Crystal	Space group	Theory	Result
ScMn2	Cmcm, #63	DFT (r2SCAN)	conventional cell volume 401.5 Å³; number of formula units Z 8
defect chalcopyrite cadmium indium selenide	-	PET-MAD-S 1.6 (machine-learned potential)	conventional cell volume (14 atoms) 410.4 Å³
CoIn2TiN4	P-6m2, #187	PET-OMat-S (machine-learned potential)	conventional cell volume (Z = 1) 107.5 Å³
Bi2Sb2S3Te3	R3m	PBE+D3(BJ)	conventional cell volume (hexagonal axes) 845.7 Å³; number of formula units Z 3
Ba4MgPu3O12	C2/m, #12	DFT (r2SCAN)	conventional cell volume 636.4 Å³; number of atoms in the cell 40
Y4As3	R-3m	optB86b-vdW	conventional cell volume (hexagonal axes, Z = 3) 551.9 Å³; volume per atom 26.28 Å³
Ag3Cu5	Cm, #8	DFT (PBEsol)	conventional cell volume 216.1 Å³; number of atoms in the cell 16
Mo4WAl	C2/m, #12	PET-OMat-S (machine-learned potential)	conventional cell volume (12 atoms) 188.3 Å³
TaN	P63/mmc	PET-OMAD-S (machine-learned potential)	conventional cell volume (4 atoms) 42.54 Å³; volume per atom 10.64 Å³
BaBeAsH	P3m1, #156	PBEsol+D3(BJ)	conventional cell volume 68.78 Å³; number of atoms in the cell 4; volume per atom 17.20 Å³
In3I2Br	P-6m2, #187	MS2	conventional cell volume (6 atoms) 234.8 Å³; volume per atom 39.13 Å³
Pd10ZnHg	C2/m, #12	MACE-MPA-0 (machine-learned potential)	conventional cell volume 378.3 Å³; number of atoms in the cell 24; volume per atom 15.76 Å³